Simulation summary

Crystal, Symmetry, Functional, Result
NiAs-type molybdenum mononitride, #194, DFT (r2SCAN), unit-cell volume 40.02 Å³; number of atoms in the cell 4; volume per atom 10.00 Å³
Na2Ta3S6, #189, DFT (r2SCAN), unit-cell volume (11 atoms) 212.1 Å³; volume per atom 19.28 Å³
niobium monocarbide, #187, DFT-PBEsol, unit-cell volume (2 atoms) 22.70 Å³
Rb2Tl3InCl6, #12, r²SCAN+rVV10, unit-cell volume 792.5 Å³; number of atoms in the cell 24